DFT results

Within r2SCAN+rVV10 with HSE06 band edges, P-4m2 InGaP$_{2}$ (100) [zincblende (110)]/I-42d ZnSnAs$_{2}$ (110) is found to have a valence band offset (InGaP$_{2}$ relative to ZnSnAs$_{2}$) of -0.507 eV and a conduction band offset (InGaP$_{2}$ relative to ZnSnAs$_{2}$) of 0.630 eV.
Within HSE06 hybrid DFT, Ga6AlAsSb6 (space group Imm2) (-1% uniaxial strain along [100]) is found to have a lowest ω$_{opt}$(Γ) (< 0 if imaginary) of 41.22 cm⁻¹.
The (10-10) surface of MgSc2Hf (space group R-3m) (5.5 Å film) was studied in r2SCAN meta-GGA, where its workfunction equals 3.50 eV.
Within r2SCAN+rVV10, C$_{2}$H$_{8}$N$_{4}$O$_{6}$Zn (space group P-1) is found to have a C45 of 2.9 GPa, a C46 of 4.2 GPa and a C56 of -1.8 GPa.
disodium telluride (space group Fm-3m) was studied in DFT (PBE), where its ΔE$_{f}$ equals -0.94 eV per atom. In experiments on Na2Te (Fm-3m), the formation enthalpy is -84 kcal/mol (298 K).
the Ta-Ni compound Ta$_{3}$Ni (space group Pm-3n) (on the lattice of Ta3Pd) was studied in DFT (PBEsol), where its total magnetic moment per atom equals 0.00 μ_B/atom.
Within r2SCAN meta-GGA, In$_{2}$CCl$_{2}$ (space group P-3m1) is found to have a ρ$_{calc}$ of 5.122 g/cc, a ⟨d$_{NN}$⟩ of 2.507 Å, a lattice parameter a of 3.553 Å, a cell parameter along the c axis of 9.269 Å and a ⟨d⟩ from the Cl site to its 7 NNs of 3.188 Å.
Within PBEsol+U, Cu$_{2}$FeSiS$_{4}$ (space group Pmn2$_{1}$) (spins parallel) is found to have a total magnetic moment per atom of 0.50 μ_B/atom.